Formula  Space group  Method  Result
Ba₄O₁₂SbScTa₂  No. 123  MACE-MPA-0 (machine-learned potential)  conventional cell volume (Z = 1) 299.8 Å³
Co₃Ta₂  No. 43  r²SCAN  volume of the unit cell 525.6 Å³; number of formula units Z 8; volume per atom 13.14 Å³
Mg₂S₄Zr  No. 12  LDA  unit cell volume (Z = 2) 310.8 Å³
MgS₄Zn₃  No. 8  PBE+D3  conventional cell volume 326.9 Å³; number of atoms in the cell 16
IrCoNi2Si4  Pm  PET-MAD-S 1.6 (machine-learned potential)  unit cell volume 99.68 Å³; number of atoms in the cell 8; volume per atom 12.46 Å³
hexagonal Gd2O3  P-3m1  LDA  unit-cell volume 67.41 Å³; number of atoms in the cell 5
RbMgP  P4/nmm  PBEsol+D3  volume of the conventional unit cell (Z = 2) 152.5 Å³
BrF3  Cmc21  r2SCAN+rVV10  volume of the unit cell (16 atoms) 238.6 Å³